* Mn3Ir4Ge [No. 187]: DFT (r2SCAN) mass density 14.87 g/cm^3, energy relative to the most stable decomposition products 181 meV atom⁻¹, cohesive energy 5.51 eV per atom, Fermi-level density of states 0.57 per eV per atom
* cubic ScRh3(111) on a rhombohedral Sb2Te2Se(0001) substrate: r2SCAN+rVV10 shortest distance across the interface 2.51 Å, interface dipole Δ -0.23 eV